DFT results

| compound | symmetry | case | functional | remark | result | experiment |
|---|---|---|---|---|---|---|
| AlB2 | P6/mmm | - | r2SCAN+rVV10 | - | calculated density 3.19 g/cm^3; energy above the convex hull of competing phases 16 meV atom⁻¹; cohesive energy Ec 5.50 eV per atom; density of states at the Fermi level 0.12 per eV per atom | density = 3.19 g/cm³ (298 K) |
| triclinic C11H12O5 | P1 | - | r2SCAN+rVV10 | - | enthalpy of formation -0.42 eV per atom | - |
| orthorhombic CsSmMnSe3 | Cmcm | evaluated at temperature T = 300 K | r2SCAN+rVV10 | - | median velocity of phonons carrying heat along the best-conducting direction 1.2 km/s; κ-weighted median phonon lifetime for transport along the most conductive direction 8.3 ps | - |
| trigonal AlSiS3 | P-31m | - | rVV10 | - | min. optical phonon freq. at Γ (imag. as negative) 134.5 cm⁻¹ | - |
| rhombohedral Sc5Hf3N8 | R-3m | - | r2SCAN | - | αV/3 at 300 K (r2SCAN, full QHA) 7.0 ×10⁻⁶ K⁻¹; fraction of the positive contribution to thermal expansion canceled by modes with negative Grüneisen parameters at 300 K (r2SCAN) 0.00 % | - |
| amorphous Si0.56Al0.44O1.502N0.186 | - | - | HSE06 | a learned potential made the glass | calculated bandgap energy with band tails included 4.779 eV | - |
| rhombohedral MgCdSeS | R3m | p-type transport | r2SCAN + SOC | - | thermoelectric power at 600 K and a carrier density of 1e+18 cm⁻³ 591 μV/K; thermoelectric power at 600 K and a carrier density of 1e+19 cm⁻³ 395 μV/K; thermoelectric power at 600 K and a carrier density of 1e+20 cm⁻³ 210 μV/K; thermoelectric power at 600 K and a carrier density of 1e+21 cm⁻³ 91 μV/K | - |
| BaAg2SnSe2S2 | C2 | - | r2SCAN+rVV10 and r2SCAN | - | stiffness coefficient c44 17.7 GPa; stiffness coefficient c55 15.6 GPa; stiffness coefficient c66 12.2 GPa; stiffness coefficient c15 -12.4 GPa; stiffness coefficient c25 -2.8 GPa; stiffness coefficient c35 -9.1 GPa | - |
| Ta3Mo2Os | Cmmm | - | r2SCAN | - | calculated density 15.64 g/cm^3; energy above the convex hull of competing phases 15 meV atom⁻¹; cohesive energy Ec 7.57 eV per atom; density of states at the Fermi level 0.52 per eV per atom | - |
| Ba2CdSeO6 | Fm-3m | - | HSEsol | - | calculated direct band gap 1.872 eV | - |
| orthorhombic Ru4Ga3Ge | Pmmm | - | r2SCAN | - | Ge-site Vzz -2.81 ×10²¹ V/m²; Ge-site field-gradient asymmetry parameter 0.06; Ge NQCC (absolute value) 13.3 MHz; maximum germanium nuclear quadrupole resonance (NQR) frequency 2.22 MHz | - |
| trigonal KP2TeO8 | P-3 | - | r2SCAN | - | valence-band effective DOS at 300 K 1.2e+21 cm⁻³; spacing between the uppermost valence band and the next one of like spin 1.51 eV; separation of the valence-band edges of the two spin channels 1.43 eV | - |
| tetragonal Ru4PtGa5 | P4/mmm | - | r2SCAN | - | gallium 4p occupation number per atom 2.0; Ga 4p-band center vs. EF (occupied states) -4.28 eV | - |
| BaCl2·H2O | Pnma | Cl on O's site, in the growth that favours it most | r2SCAN with HSE06 band edges | - | energy of formation for net charge +1 with the electron chemical potential at the VBM -0.11 eV; energy of formation for net charge -1 with the electron chemical potential at the VBM 5.38 eV | - |
| Zr5Ge3(10-10) on SrTe(100) | - | - | r2SCAN+rVV10 | - | minimum interfacial distance 2.90 Å; interface dipole barrier 0.95 eV | - |
| Cmcm ScGe2(021) on Cc BiScO3(010) | - | - | r2SCAN+rVV10 | this method failed a lab check: work of separation | separation work 1.43 J/m^2 | - |